First-principles data

According to HSE06 hybrid DFT, Ga2Al4N5P (P3m1) (+0.75% biaxial strain in the (11-20) plane) has a calculated electronic band gap of 0.0 eV.

According to r2SCAN+rVV10, Ba₆Te₃SeS₂ (C2/m, No. 12) has a shear modulus of elasticity of 21.6 GPa, a modulus of elasticity of 54.4 GPa, a Poisson ratio (ν) of 0.26, a volumetric mass density of 4.89 g/cm3, a B of 37.6 GPa and a universal anisotropy index (5G_V/G_R + K_V/K_R − 6) of 1.2.

According to AM05, ZnSc₄As₄S (R3m, No. 160) has an electron band mass of 4.20 m_e.

According to r2SCAN+rVV10 with HSE06 band edges, ZrNI on WSi2N4 (remark: this method failed a lab check: barrier for holes) has a hole barrier from the bottom layer into the top layer of -0.332 eV.